{"compound": "BaCaMgP2", "space_group": "Cmc21", "method": "r2SCAN and r2SCAN+rVV10", "highest longitudinal-optic (LO) polar mode frequency [cm⁻¹]": 377}
{"compound": "Y2VO4(AsO4)", "space_group": "I-4m2", "method": "r²SCAN", "highest longitudinal-optic (LO) polar mode frequency [cm⁻¹]": 953}
{"compound": "γ-Ca2SiO4", "method": "r²SCAN", "highest longitudinal-optic (LO) polar mode frequency [cm⁻¹]": 1014}
{"compound": "Hf2(PO4)2(SO4)", "space_group": "Cc", "method": "r²SCAN", "highest longitudinal-optic (LO) polar mode frequency [cm⁻¹]": 1278}
{"compound": "Sr2Zn2O2TeSe", "space_group": "P3m1", "method": "r²SCAN", "highest longitudinal-optic (LO) polar mode frequency [cm⁻¹]": 594}
{"compound": "Ba2Gd2Si4O13", "space_group": "C2/c", "method": "r2SCAN and HSE06", "highest longitudinal-optic (LO) polar mode frequency [cm⁻¹]": 1093}
{"compound": "CsZn2(BO3)Cl2", "space_group": "R32", "method": "r²SCAN", "highest longitudinal-optic (LO) polar mode frequency [cm⁻¹]": 1313}
{"compound": "clinoenstatite-type MgGeO3", "method": "r²SCAN", "highest longitudinal-optic (LO) polar mode frequency [cm⁻¹]": 900}